Calculated properties

ZrNb5N6 in Cmmm by WC → cell volume 260.5 Å³, number of atoms in the cell 24
Y2Sc2InN5 in I4mm by PBE → cell volume 266.3 Å³, number of atoms in the cell 20
B3 AlSb by PBE+D3 → cell volume (8 atoms) 232.6 Å³
CrSiSe3 in P312 by r²SCAN+rVV10 → cell volume (Z = 2) 215.8 Å³
CsPaI6 in R-3m by r²SCAN+rVV10 → cell volume (hexagonal axes, 24 atoms) 1144 Å³
GaB3N3P in R3m by PBEsol → cell volume (hexagonal axes, Z = 3) 207.2 Å³
Cs2HfClBr5 in I4mm by PET-OMat-S (machine-learned potential) → cell volume 696.9 Å³, number of formula units Z 2
K2GeBr3Cl2I in Cm by PBEsol → cell volume 549.5 Å³, number of formula units Z 2, volume per atom 30.53 Å³